{"compound": "Y11W12SbO48", "space_group": "P1", "method": "r2SCAN+U", "remark": "the magnetic order is undecided", "total spin moment [μB/formula unit]": 12.00}